Simulation summary

r²SCAN predicts that Sc5BN6 in P2/m has a unit cell volume (12 atoms) of 128.0 Å³. r²SCAN predicts that tetragonal CsSrBr3 in P4/mbm, no. 127 has a unit cell volume (Z = 2) of 412.8 Å³. PET-OMAD-S (machine-learned potential) predicts that orthorhombic HfSnS4 in I212121, no. 24 has a unit cell volume (48 atoms) of 1151 Å³ and a volume per atom of 23.97 Å³. r²SCAN predicts that tetragonal LaY3N4 in P4/nmm, no. 129 has a unit cell volume of 252.0 Å³ and a number of formula units Z of 2. r²SCAN gives trigonal LuSnSbO6 in P312, no. 149 a unit cell volume (9 atoms) of 114.4 Å³ and a volume per atom of 12.71 Å³. r²SCAN predicts that MgPdAl in Pnma has a unit cell volume of 199.4 Å³, a number of formula units Z of 4 and a volume per atom of 16.62 Å³. PET-OMAD-S (machine-learned potential) gives LuZnSn2 in P4/nmm a unit cell volume (Z = 2) of 174.1 Å³. PET-OMat-S (machine-learned potential) predicts that triclinic Al5GaAs5Se in P1, no. 1 has a unit cell volume (12 atoms) of 228.4 Å³. LDA predicts that Ga3AlNAs3 in Pm has a unit cell volume (Z = 1) of 149.9 Å³. HSE06 predicts that cubic TaIrSi in F-43m, no. 216 has a unit cell volume of 205.7 Å³ and a number of atoms in the cell of 12. r2SCAN0 gives triclinic Ca16Zr15MoO48 in P-1, no. 2 a unit cell volume (80 atoms) of 1014 Å³. HSE06 predicts that hexagonal CaTiB4 in P6/mmm, no. 191 has a unit cell volume (6 atoms) of 60.54 Å³. r2SCAN+D3(BJ) predicts that rhombohedral CdTe in R-3m, no. 166 has a unit cell volume (hexagonal axes, Z = 6) of 392.7 Å³. HISS gives BaSrMg in F-43m a unit cell volume of 657.9 Å³ and a number of atoms in the cell of 12. r2SCAN+rVV10 gives LaYSbAs in R3m a unit cell volume (hexagonal axes) of 352.8 Å³, a number of atoms in the cell of 12 and a volume per atom of 29.40 Å³. MACE-MPA-0+D3(BJ) (machine-learned potential) predicts that cubic In4PN3 in P-43m, no. 215 has a unit cell volume (8 atoms) of 140.7 Å³. r²SCAN predicts that rocksalt BaO has a unit cell volume (8 atoms) of 170.4 Å³ and a volume per atom of 21.30 Å³. mBEEF predicts that rhombohedral Rb4SeTe in R-3m, no. 166 has a unit cell volume (hexagonal axes) of 871.2 Å³ and a number of formula units Z of 3. PBEsol gives rhombohedral NaN3 in R-3m, no. 166 a unit cell volume (hexagonal axes) of 174.8 Å³ and a number of formula units Z of 3. EAM (force field) gives orthorhombic WPt3 in Pmmm, no. 47 a unit cell volume (Z = 1) of 62.84 Å³. PBEsol predicts that cubic VS2 in Pa-3, no. 205 has a unit cell volume of 190.0 Å³, a number of formula units Z of 4 and a volume per atom of 15.83 Å³. r²SCAN gives PrFeGe3 in I4mm a unit cell volume of 188.8 Å³, a number of formula units Z of 2 and a volume per atom of 18.88 Å³. LDA gives theta-Al2O3 a unit cell volume (20 atoms) of 184.4 Å³. LDA predicts that orthorhombic SrNiAuZn2 in Cmcm, no. 63 has a unit cell volume of 361.2 Å³ and a number of formula units Z of 4. r²SCAN gives B2NP in R3m a unit cell volume (hexagonal axes, 12 atoms) of 105.6 Å³ and a volume per atom of 8.798 Å³. PBEsol predicts that rhombohedral InAlAsSb in R3m, no. 160 has a unit cell volume (hexagonal axes, 12 atoms) of 342.5 Å³ and a volume per atom of 28.54 Å³. PBEsol gives tetragonal YNiGa2Al4 in P4/mmm, no. 123 a unit cell volume of 135.8 Å³ and a number of formula units Z of 1. HSE12s gives orthorhombic RbNa2P in Pmmn, no. 59 a unit cell volume (Z = 2) of 239.2 Å³. r²SCAN predicts that triclinic Li2BiIO5 in P-1, no. 2 has a unit cell volume (72 atoms) of 967.7 Å³. SOGGA gives BaCuAl6 in P4/mmm a unit cell volume of 158.1 Å³ and a number of formula units Z of 1. r2SCAN+rVV10 gives orthorhombic AuSiNS in Pccn, no. 56 a unit cell volume (Z = 8) of 538.9 Å³. r²SCAN predicts that hexagonal V4AuC2S in P-6m2, no. 187 has a unit cell volume (8 atoms) of 94.46 Å³ and a volume per atom of 11.81 Å³.